Simulation summary

Q: What does DFT (r2SCAN) give for orthorhombic YFe4Ge2 (Pnnm)?
A: The bulk modulus K is 118 GPa.

Task: estimate the DFT (PBEsol) result for tetragonal BaCuAsS4 (I-4).
Answer: bulk modulus K 31 GPa

Q: What does DFT (r2SCAN) give for tetragonal Sc4Ru5Al (P4/mmm)?
A: The bulk modulus K is 160 GPa.

Task: estimate the DFT (r2SCAN) result for orthorhombic Pt2Ga (Pmma).
Answer: bulk modulus K 211 GPa

Q: What does DFT (r2SCAN) give for hexagonal Sc2GaTe (P6_3/mmc)?
A: The bulk modulus K is 66 GPa.

Task: estimate the DFT (r2SCAN) result for monoclinic ErNbO4 (C2/c).
Answer: bulk modulus K 161 GPa

Q: What does DFT (LDA) give for CaMgSe2 (R-3m)?
A: The bulk modulus K is 63 GPa.

Task: estimate the DFT (r2SCAN) result for tetragonal Zr2RuPtBi2 (I-42d).
Answer: bulk modulus K 135 GPa

Task: estimate the r2SCAN+rVV10 result for monoclinic Ag2PbCdTe3S (Cm).
Answer: bulk modulus K 43 GPa

Task: estimate the r2SCAN+D4 result for monoclinic C4S2F12 (P2_1/c).
Answer: bulk modulus K 11 GPa

Task: estimate the DFT (r2SCAN) result for orthorhombic PrNiGe (Pnma).
Answer: bulk modulus K 70 GPa

Q: What does DFT (r2SCAN) give for orthorhombic Hf5ZrN4 (Pmmm)?
A: The bulk modulus K is 210 GPa.